Simulation summary

Sr3Se2Te (P-3m1) | PBEsol+D3 | cell volume V: 186.9 Å³ | number of formula units Z: 1
LaNiCu4 (P-6m2) | r²SCAN | cell volume V (6 atoms): 90.54 Å³ | volume per atom: 15.09 Å³